| compound | symmetry | method | net moment per formula unit [μB] |
|---|---|---|---|
| La2Rh4NiAs3 | No. 115 | HSE06 | 0.81 |
| PtMoO5 | No. 2 | r2SCAN+rVV10 | 0.00 |
| LiCdF3 | No. 161 | r2SCAN | 0.00 |
| KMnCl4 | No. 2 | r2SCAN+U+rVV10 | 4.00 |
| Co2As2O5 | No. 5 | r2SCAN+U | 0.00 |
| Mo13Fe3Pt16 | Cmmm | r2SCAN | 0.00 |
| LiSbS2 | No. 36 | r2SCAN+rVV10 | 0.00 |
| Na2RhN | Immm | r2SCAN | 0.00 |